DFT results

monoclinic Pb₂Te₃ (111) surface (space group C2/c, No. 15) / r2SCAN+rVV10 (remark: perhaps lowered by a distortion) / surface energy 0.35 J/m^2
cubic CdPo (cadmium polonide) (space group F-43m, No. 216), (110) slab / r2SCAN / surface energy 0.21 J/m^2